{"compound": "Sc2Hf3N4", "space_group": "C2/m", "method": "r2SCAN", "logarithmic mean energy of the phonons that couple in r2SCAN [meV]": 27.3, "London penetration depth without defects in r2SCAN [nm]": 56, "coherence length without defects in r2SCAN [nm]": 248, "spread of the superconducting gap over the Fermi surface in r2SCAN [%]": 60, "product of λ and the phonons' mean square energy in r2SCAN [meV²]": 818}